Computed values

Be8Ge8BiP15 (P1) / r²SCANh / cell volume (32 atoms) 573.4 Å³
Hg1 Se2 Sn1 (R3m, rhombohedral) / LDA / cell volume (hexagonal axes, Z = 3) 338.3 Å³